Simulation summary

r2SCAN+U shifted to the HSE06 gap run on RaCo₂F₆ (P-31m) finished: RI (long-wavelength limit) = 1.50, ε∞ = 2.24, n at 589 nm = 1.51, optical birefringence (λ → ∞) = 0.006, birefringence at 589 nm = 0.007, Abbe number (νd) = 76
r2SCAN shifted to the HSE06 gap run on Na4SbO5 (I4) finished: RI (long-wavelength limit) = 2.39, ε∞ = 5.73, n at 589 nm = 1.35, optical birefringence (λ → ∞) = 0.966, birefringence at 589 nm = 0.467, direct absorption edge (α = 1 μm⁻¹) = 0.76 eV
r2SCAN shifted to the HSE06 gap run on Y₂(CN₂)₃ (R-3c) finished: RI (long-wavelength limit) = 1.89, ε∞ = 3.55, n at 589 nm = 1.94, optical birefringence (λ → ∞) = 0.564, birefringence at 589 nm = 0.625, Abbe number (νd) = 24
r2SCAN shifted to the HSE06 gap run on SrGeO₃ (P2₁2₁2₁) finished: RI (long-wavelength limit) = 1.72, ε∞ = 2.97, n at 589 nm = 1.75, optical birefringence (λ → ∞) = 0.035, birefringence at 589 nm = 0.037, Abbe number (νd) = 50